Simulation summary

1. trigonal AgCdInCl6 [P-31c, No. 163]: r2SCAN+rVV10 silver electric field gradient (Vzz) -0.76 ×10²¹ V/m², EFG asymmetry parameter η at the Ag site 0.00, cadmium electric field gradient (Vzz) 1.30 ×10²¹ V/m², EFG asymmetry parameter η at the Cd site 0.00, indium electric field gradient (Vzz) 0.54 ×10²¹ V/m², EFG asymmetry parameter η at the In site 0.00
2. monoclinic Ag3Te2Cl2 [C2/m, No. 12]: r2SCAN+rVV10 tellurium electric field gradient (Vzz) 52.5 ×10²¹ V/m², EFG asymmetry parameter η at the Te site 0.48, chlorine electric field gradient (Vzz) 4.19 ×10²¹ V/m², EFG asymmetry parameter η at the Cl site 0.35, magnitude of the Cl quadrupole coupling constant 8.28 MHz, highest Cl NQR frequency 4.22 MHz
3. monoclinic LiTlZn2Br6 [C2/c, No. 15]: r2SCAN+rVV10 lithium electric field gradient (Vzz) -0.058 ×10²¹ V/m², EFG asymmetry parameter η at the Li site 0.69, magnitude of the Li quadrupole coupling constant 0.056 MHz, highest Li NQR frequency 0.030 MHz, thallium electric field gradient (Vzz) -9.51 ×10²¹ V/m², EFG asymmetry parameter η at the Tl site 0.23
4. tetragonal CeNi2Ge2 [I4/mmm, No. 139]: r²SCAN nickel electric field gradient (Vzz) 0.88 ×10²¹ V/m², EFG asymmetry parameter η at the Ni site 0.00, magnitude of the Ni quadrupole coupling constant 3.45 MHz, highest Ni NQR frequency 1.72 MHz, germanium electric field gradient (Vzz) 8.45 ×10²¹ V/m², EFG asymmetry parameter η at the Ge site 0.00
5. MoPtSi [Pnma]: r²SCAN molybdenum electric field gradient (Vzz) -8.47 ×10²¹ V/m², EFG asymmetry parameter η at the Mo site 0.40, magnitude of the Mo quadrupole coupling constant 4.51 MHz, highest Mo NQR frequency 1.31 MHz, silicon electric field gradient (Vzz) -1.30 ×10²¹ V/m²
6. monoclinic Ba2Rh2Si [C2/c, No. 15]: r²SCAN silicon electric field gradient (Vzz) 3.21 ×10²¹ V/m², EFG asymmetry parameter η at the Si site 0.43
7. orthorhombic La3Sn2O [Pnma, No. 62]: r²SCAN oxygen electric field gradient (Vzz) -0.47 ×10²¹ V/m², EFG asymmetry parameter η at the O site 0.30, magnitude of the O quadrupole coupling constant 0.291 MHz, highest O NQR frequency 0.086 MHz
8. tetragonal MgIr4Sn6 [I-42m, No. 121]: r²SCAN magnesium electric field gradient (Vzz) 1.75 ×10²¹ V/m², EFG asymmetry parameter η at the Mg site 0.00, magnitude of the Mg quadrupole coupling constant 8.44 MHz, highest Mg NQR frequency 2.53 MHz
9. Rb2NaCoF6 [Immm]: r2SCAN+U rubidium electric field gradient (Vzz) -0.59 ×10²¹ V/m², EFG asymmetry parameter η at the Rb site 0.66, magnitude of the Rb quadrupole coupling constant 1.92 MHz, highest Rb NQR frequency 1.02 MHz, sodium electric field gradient (Vzz) -0.149 ×10²¹ V/m², EFG asymmetry parameter η at the Na site 0.29
10. Zr2GaN [P63/mmc]: r²SCAN zirconium electric field gradient (Vzz) 1.97 ×10²¹ V/m², EFG asymmetry parameter η at the Zr site 0.00, magnitude of the Zr quadrupole coupling constant 8.40 MHz, highest Zr NQR frequency 2.52 MHz, gallium electric field gradient (Vzz) -16.0 ×10²¹ V/m², EFG asymmetry parameter η at the Ga site 0.00
11. rhombohedral CaMgS2 [R-3m, No. 166]: r²SCAN calcium electric field gradient (Vzz) -0.42 ×10²¹ V/m², EFG asymmetry parameter η at the Ca site 0.00, magnitude of the Ca quadrupole coupling constant 0.411 MHz, highest Ca NQR frequency 0.088 MHz, magnesium electric field gradient (Vzz) 0.173 ×10²¹ V/m², EFG asymmetry parameter η at the Mg site 0.00
12. orthorhombic Ta2Pt3Se8 [Pbam, No. 55]: r²SCAN tantalum electric field gradient (Vzz) -15.2 ×10²¹ V/m², EFG asymmetry parameter η at the Ta site 0.69, magnitude of the Ta quadrupole coupling constant 1167 MHz, highest Ta NQR frequency 238 MHz
13. monoclinic La2NiPd [P2_1/m, No. 11]: r²SCAN nickel electric field gradient (Vzz) 2.62 ×10²¹ V/m², EFG asymmetry parameter η at the Ni site 0.20, magnitude of the Ni quadrupole coupling constant 10.3 MHz, highest Ni NQR frequency 5.16 MHz, palladium electric field gradient (Vzz) 6.22 ×10²¹ V/m², EFG asymmetry parameter η at the Pd site 0.83
14. tetragonal YScPdAg [P4mm, No. 99]: r²SCAN palladium electric field gradient (Vzz) -1.83 ×10²¹ V/m², EFG asymmetry parameter η at the Pd site 0.00, magnitude of the Pd quadrupole coupling constant 29.2 MHz, highest Pd NQR frequency 8.75 MHz, silver electric field gradient (Vzz) -1.08 ×10²¹ V/m², EFG asymmetry parameter η at the Ag site 0.00
15. monoclinic Na3La2PuS6 [C2/m, No. 12]: r2SCAN+rVV10 lanthanum electric field gradient (Vzz) 5.29 ×10²¹ V/m², EFG asymmetry parameter η at the La site 0.03, magnitude of the La quadrupole coupling constant 26.3 MHz, highest La NQR frequency 5.64 MHz
16. Sr2GaSnSe5 [Cmc21]: r2SCAN+rVV10 gallium electric field gradient (Vzz) -3.63 ×10²¹ V/m², EFG asymmetry parameter η at the Ga site 0.55, magnitude of the Ga quadrupole coupling constant 15.0 MHz, highest Ga NQR frequency 7.89 MHz, tin electric field gradient (Vzz) -3.96 ×10²¹ V/m², EFG asymmetry parameter η at the Sn site 0.40
17. hexagonal CuSnP [P-6m2, No. 187]: r²SCAN copper electric field gradient (Vzz) 6.53 ×10²¹ V/m², EFG asymmetry parameter η at the Cu site 0.00, magnitude of the Cu quadrupole coupling constant 34.7 MHz, highest Cu NQR frequency 17.4 MHz, tin electric field gradient (Vzz) 4.68 ×10²¹ V/m², EFG asymmetry parameter η at the Sn site 0.00
18. monoclinic HfCrSb4 [Cm, No. 8]: r²SCAN hafnium electric field gradient (Vzz) 4.84 ×10²¹ V/m², EFG asymmetry parameter η at the Hf site 0.72, magnitude of the Hf quadrupole coupling constant 394 MHz, highest Hf NQR frequency 79.8 MHz, chromium electric field gradient (Vzz) -1.38 ×10²¹ V/m², EFG asymmetry parameter η at the Cr site 0.31
19. Sr2BeUS5 [Cmc21]: r²SCAN beryllium electric field gradient (Vzz) -0.42 ×10²¹ V/m², EFG asymmetry parameter η at the Be site 0.23, magnitude of the Be quadrupole coupling constant 0.543 MHz, highest Be NQR frequency 0.274 MHz
20. monoclinic HfNiZn11 [C2/m, No. 12]: r²SCAN hafnium electric field gradient (Vzz) -6.37 ×10²¹ V/m², EFG asymmetry parameter η at the Hf site 0.25, magnitude of the Hf quadrupole coupling constant 519 MHz, highest Hf NQR frequency 111 MHz, nickel electric field gradient (Vzz) 1.33 ×10²¹ V/m², EFG asymmetry parameter η at the Ni site 0.33
21. trigonal PbNiCr2O8 [P-3m1, No. 164]: r2SCAN+U lead electric field gradient (Vzz) -28.6 ×10²¹ V/m², EFG asymmetry parameter η at the Pb site 0.00, nickel electric field gradient (Vzz) -0.158 ×10²¹ V/m², EFG asymmetry parameter η at the Ni site 0.00, magnitude of the Ni quadrupole coupling constant 0.620 MHz, highest Ni NQR frequency 0.310 MHz
22. orthorhombic ZrSnTe4 [Cmc2_1, No. 36]: r2SCAN+rVV10 zirconium electric field gradient (Vzz) -3.35 ×10²¹ V/m², EFG asymmetry parameter η at the Zr site 0.05, magnitude of the Zr quadrupole coupling constant 14.3 MHz, highest Zr NQR frequency 4.28 MHz, tin electric field gradient (Vzz) -19.6 ×10²¹ V/m², EFG asymmetry parameter η at the Sn site 0.32
23. tetragonal SrHfTiIr2 [I-4m2, No. 119]: r²SCAN titanium electric field gradient (Vzz) 3.47 ×10²¹ V/m², EFG asymmetry parameter η at the Ti site 0.00, magnitude of the Ti quadrupole coupling constant 20.7 MHz, highest Ti NQR frequency 4.44 MHz
24. monoclinic Zr8Co2Ru [C2/m, No. 12]: r²SCAN cobalt electric field gradient (Vzz) 5.09 ×10²¹ V/m², EFG asymmetry parameter η at the Co site 0.45, magnitude of the Co quadrupole coupling constant 51.7 MHz, highest Co NQR frequency 10.8 MHz, ruthenium electric field gradient (Vzz) -3.14 ×10²¹ V/m², EFG asymmetry parameter η at the Ru site 0.38